Simulation summary

crystal  space group  method  product of resistivity and electron mean free path along the least favourable axis [×10⁻¹⁶ Ω m²]
Ni2IrSb6  P-31m  r²SCAN  39.2